When VFeCoSi in P4_222 is calculated with DFT-PBEsol (remark: another spin order may be lower), the magnetic moment per formula unit is 1.70 μB. When Ruddlesden-Popper Sr2TiO4 is calculated with vdW-DF3-opt2, the magnetic moment per formula unit is 0.00 μB. When NiW5Mo2S14 in P1 is calculated with r2SCAN+rVV10, the magnetic moment per formula unit is 0.00 μB. When Ga2GeS5 in Imm2 is calculated with DFT-r2SCAN, the magnetic moment per formula unit is 0.00 μB.